Computed values

compound	symmetry	theory	magnetic moment per atom [μB/atom]
Tl3Ce2BiS6	C2/m	r²SCAN+rVV10	0.00